First-principles data

Ba5Ga2Si2 [No. 46]
functional: r2SCAN
rms band velocity at the Fermi level: 1.86 ×10⁵ m/s
max. plasma freq.: 1.30 eV

Rb3Ce2NdSe6 [No. 12]
functional: r2SCAN+rVV10
remark: 4f levels left out
E_hull: 0.0 meV atom⁻¹
crystallographic density D_x: 4.89 g/cm³
total magnetic moment without the Nd 4f contribution: 0.00 μB per formula unit